Computed values

Within DFT-r2SCAN, MgSO3 (magnesium sulfite) [Pnma, orthorhombic] is found to have a calculated smallest valence-to-conduction band separation at the same k-point of 5.87 eV. HfZrTiIr [Imm2] was studied in DFT-r2SCAN, where its ω_p equals 3.70 eV, its v_F,rms equals 3.57 ×10⁵ m/s, its ρλ equals 14.0 ×10⁻¹⁶ Ω m², its minimum plasma energy ħω_p equals 2.61 eV, its maximum plasma energy ħω_p equals 4.82 eV and its ρ_0λ along the best axis equals 8.37 ×10⁻¹⁶ Ω m². Within DFT-HSE06, CoSc6Br10 [P-1, triclinic] is found to have a calculated smallest valence-to-conduction band separation at the same k-point of 1.01 eV. Within SevenNet-l3i5 (machine-learned potential), La3CoSn [Pm-3m, cubic] (-0.8% biaxial strain in the (111) plane) is found to have an atomic volume of 30.8 Å³/atom. Within r²SCAN+U, α-cobalt(II) sulfate is found to have an rms vibrational amplitude of cobalt along a single axis at T = 298 K of 0.086 Å, an rms vibrational amplitude of sulfur along a single axis at T = 298 K of 0.074 Å and an rms vibrational amplitude of oxygen along a single axis at T = 298 K of 0.095 Å. Within r²SCAN+rVV10 with HSE06 band edges, an AlB2-type ThNi2(10-11) contact to orthorhombic Sr3P4(010) (remark: this method failed a lab check: a barrier's change between two metals on one substrate) is found to have an electron barrier height of 0.369 eV and a hole barrier height of 1.13 eV. Fe on Sc's site in Ba3Sc4O9 [R-3m] (site 6c at 0 0 0.28) was studied in DFT-HSE06, where its (2+/+) thermodynamic transition level above the valence band edge equals 0.49 eV, its (2+/+) thermodynamic transition level below the conduction band edge equals 4.47 eV, its (+/0) thermodynamic transition level above the valence band edge equals 0.58 eV, its (+/0) thermodynamic transition level below the conduction band edge equals 4.38 eV, its (0/−) thermodynamic transition level above the valence band edge equals 3.15 eV and its (0/−) thermodynamic transition level below the conduction band edge equals 1.80 eV. Within r²SCAN+rVV10, Bi5Se5S2 [C2/m] is found to have an ω_p of 2.76 eV, a v_F,rms of 5.18 ×10⁵ m/s, a ρλ of 36.7 ×10⁻¹⁶ Ω m², a minimum plasma energy ħω_p of 1.20 eV, a maximum plasma energy ħω_p of 3.73 eV and a ρ_0λ along the best axis of 22.4 ×10⁻¹⁶ Ω m². Within r²SCAN+rVV10 with HSE06 band edges, a Mg vacancy in MgZnSe2 [Cm, monoclinic] (site 2a at 0 0 0) is found to have a (−/2−) thermodynamic transition level above the valence band edge of 1.60 eV and a (−/2−) thermodynamic transition level below the conduction band edge of 1.39 eV. Within DFT-r2SCAN, ScRhPtGa [I-4m2] is found to have an interband ε_2 at 3 eV of 12 and an interband ε_2 at 5 eV of 11. Ba2ScPuO6 [Fm-3m, cubic] was studied in DFT-r2SCAN, where its effective valence band density of states (300 K) equals 3.6e+20 per cm³, its valence-band separation E_v1 − E_v2 within the VBM spin channel equals 0.03 eV and its energy spacing ΔE between the α- and β-spin valence-band tops equals 1.26 eV. La5Pt2Sb [I4/mcm, tetragonal] was studied in DFT-r2SCAN, where its calculated E_g equals 0.00 eV. Within r²SCAN with HSE06 band edges, the GaN(10-10)–AuIn2 interface (remark: this method failed its lab check) is found to have an electron barrier height of 1.09 eV and a hole barrier height of 2.06 eV. Within rev-vdW-DF2, ZnAs2Te [R3m, rhombohedral] is found to have a conduction-band effective mass of 0.20 m_e. Within r²SCAN+rVV10, orthorhombic LaRh(010) on top of rhombohedral La4Ti3O12(0001) (remark: this method failed a lab check: work of separation) is found to have a work of separation W_sep of 1.61 J/m². Al incorporated on the Zn sublattice in ZnMo2O7 [P21, monoclinic] (in the growth that favours it most) was studied in r²SCAN with HSE06 band edges (remark: further charges may be stable), where its E_f(q = +1, E_F = E_VBM) equals -2.49 eV and its E_f(q = 0, E_F = E_VBM) equals 1.00 eV. FeCoZrGa glass (atomic ratio Fe:Co:Zr:Ga = 59:21:13:7) was studied in DFT-r2SCAN (remark: a learned potential made the glass; this method failed its lab check), where its lattice thermal conductivity at room temperature equals 0.81 W/m-K. Within r²SCAN+D4, LaBiOS2 [P4/nmm] is found to have an atomic volume of 22.8 Å³/atom. Within DFT-r2SCAN, AgBi6O4(AsO4)4 [P-1, triclinic] is found to have an elastic shear modulus of 31.8 GPa, a Young's modulus of elasticity of 81.0 GPa, a transverse contraction ratio of 0.27, a ρ_calc of 7.34 g/cm3, a hydrostatic bulk modulus of 58.8 GPa and a universal anisotropy index A^U of 1.4. W on 6H-SiC(000-1) was studied in DFT-r2SCAN, where its specific interfacial energy equals 2.47 J/m². Within DFT-r2SCAN, CaTi4Ir5 [P4/mmm, tetragonal] is found to have an unscreened Drude plasma frequency ħω_p of 3.76 eV, a smallest principal value of unscreened ħω_p of 3.48 eV, an energy of the lowest plasmon mode of 12.18 eV, a solar absorptivity of the opaque material of 44 %, a visible light transmittance of a 10 nm film of 17 % and a bandwidth of hyperbolic dispersion of 0.00 eV. Within r²SCAN+rVV10, hexagonal Cr2AlC(0001) on top of tetragonal TmOI(001) (remark: this method failed a lab check: work of separation) is found to have a work of separation W_sep of 0.72 J/m². Within DFT-r2SCAN, ScTi5N4 [Pmmm, orthorhombic] is found to have an atomic volume of 11.8 Å³/atom. a (111)-oriented olivine-type Lu2ZnS4 surface was studied in DFT-r2SCAN, where its surface energy per unit area equals 0.77 J/m². Within r²SCAN+rVV10, MgHgCl2 [R-3m, rhombohedral] is found to have an E_form of -1.58 eV atom⁻¹. Mn incorporated on the In sublattice in In3AlSb4 [I-42m, tetragonal] (site 4d at 0 0.5 0.25) was studied in r²SCAN+rVV10 with HSE06 band edges (remark: further charges may be stable), where its (0/−) thermodynamic transition level above the valence band edge equals 0.14 eV and its (0/−) thermodynamic transition level below the conduction band edge equals 0.69 eV. Ba4Cu2Si21 [Ama2, orthorhombic] was studied in DFT-r2SCAN, where its density of electronic states at ε_F equals 0.17 per eV per atom. Within r²SCAN, with independent particles, MoFeB [Pnma, orthorhombic] is found to have an optical constant k of the film at 193 nm of 2.49, a film RI at 193 nm of 1.69 and a film thickness required to reach an optical density of 3 at 193 nm of 43 nm. Within DFT-r2SCAN, GdOs2Al2B [P4/mmm, tetragonal] is found to have a saturation magnetisation μ_0M_s of 0.87 T and a spin polarization at the Fermi level of 14 %. MgZnNiPtS4 [Pm] was studied in r²SCAN+rVV10, where its atomic volume equals 17.7 Å³/atom. AgIn4AlTe8 [P-42m, tetragonal] was studied in PET-OMat-S (machine-learned potential), where its E_form equals -0.34 eV atom⁻¹. BaPt2In5 [Immm, orthorhombic] was studied in DFT-r2SCAN, where its average Bader volume of Ba equals 28.1 Å^3, its average Bader volume of Pt equals 26.9 Å^3 and its average Bader volume of In equals 22.8 Å^3.